Calculated properties

Within r²SCAN, Zr10Al6O in P-31m is found to have a nearest-neighbour bond length d(Zr–O) of 2.36 Å, a dNN(Zr–Zr) of 2.79 Å and a nearest-neighbour bond length d(Zr–Al) of 2.87 Å.
Within HSE06, the (1 0 1) surface plane of tantalum cobalt silicide Ta4CoSi in P4/mcc (7.7 Å film) is found to have a calculated band gap of 0.00 eV.
Within HSE06+SOC, GaAs0.5Sb0.5/AlAs on AlAs0.99Sb0.01(110) is found to have a conduction band step from GaAs0.5Sb0.5 to AlAs of 0.0549 eV, a valence band step from AlAs to GaAs0.5Sb0.5 of 1.24 eV, a calculated Eg(GaAs0.5Sb0.5) of 0.698 eV and a calculated Eg(AlAs) of 1.99 eV.
Y2TiZnAs2O2 in P-4m2 was studied in r²SCAN, where its main component Vzz of the EFG tensor at Y equals 6.94 ×10²¹ V/m², its (Vxx − Vyy)/Vzz at the Y site equals 0.01, its main component Vzz of the EFG tensor at Ti equals -0.43 ×10²¹ V/m², its (Vxx − Vyy)/Vzz at the Ti site equals 0.86, its magnitude of CQ(Ti) equals 2.57 MHz and its highest ν_NQR(Ti) equals 0.506 MHz.
intermetallic Ba3Li3CdAu4 in Cm was studied in PBEsol, where its calculated band gap equals 0.00 eV.
Within HSE06+SOC, electrons in zinc molybdenum nitride ZnMoN2 in P63mc is found to have a peak thermoelectric power factor per relaxation time at 300 K of 17 ×10¹⁰ W/(m K² s), a peak thermoelectric power factor per relaxation time at 600 K of 49 ×10¹⁰ W/(m K² s) and a peak thermoelectric power factor per relaxation time at 900 K of 91 ×10¹⁰ W/(m K² s).
Within r²SCAN, NaTbP2S6 in P-1 is found to have a vibrational free energy F_vib at T = 50 K of 46 meV atom⁻¹, a vibrational free energy F_vib at T = 100 K of 43 meV atom⁻¹, a vibrational free energy F_vib at T = 200 K of 27 meV atom⁻¹, a vibrational free energy F_vib at T = 298 K of 1 meV atom⁻¹, a vibrational free energy F_vib at T = 600 K of -116 meV atom⁻¹ and a vibrational free energy F_vib at T = 1000 K of -329 meV atom⁻¹.
The (Sc_Zr + F_i) complex in monoclinic zirconium oxide in P21/c was studied in r²SCAN (remark: Sc_Zr–F_i(0) can rearrange into a lower defect; the host may rearrange around Sc_Zr–F_i(0); Sc_Zr–F_i can rearrange into a lower defect), where its metastable (0/-1) level relative to the valence band maximum equals 0.35 eV.